Simulation summary

With PBEsol+DMFT, we obtain for Ba2CuBr6 in I4/mmm an electronic heat capacity coefficient γ of 6.507 mJ/(mol K²). With DFT (r2SCAN), we obtain for Sr2AlZrS5 (strontium aluminum zirconium sulfide) in Cmc2_1, orthorhombic an energy above hull of 65 meV/atom, a cohesive energy of 5.01 eV/atom, a states at Fermi level of 0.25 per eV per atom, an unenhanced Sommerfeld coefficient of 5.40 mJ/(mol K²) and a density of 3.66 g/cm³. With r²SCAN, quasi-harmonic to first order, at constant pressure, with the electrons' part, if any, we obtain for Zr4AlC2 (zirconium aluminum carbide) in Cmcm, orthorhombic a heat capacity at constant pressure at 300 K by r2SCAN of 150.5 J/(mol K). With DFT (r2SCAN), we obtain for InRh4Se8 (indium rhodium selenide) in F-43m, cubic an energy above hull of 21 meV/atom, a cohesive energy of 3.94 eV/atom, a states at Fermi level of 0.94 per eV per atom, an unenhanced Sommerfeld coefficient of 28.9 mJ/(mol K²) and a density of 6.45 g/cm³.